monoclinic CuGa3As2Te2 [C2] was studied in r2SCAN, where its total magnetization equals 0.00 μB per formula unit. tetragonal BaMnP [P4/nmm] was studied in LDA (remark: other calculations of this phase find no net moment), where its net moment per formula unit equals 1.16 μB. Within r2SCAN, rhombohedral ReMnPt4Ga2 [R-3m] (remark: another spin order may be lower) is found to have a net moment per formula unit of 6.34 μB. Within PBE, hexagonal Li5Sb [P6/mmm] is found to have a total spin moment of 0.00 μB/formula unit.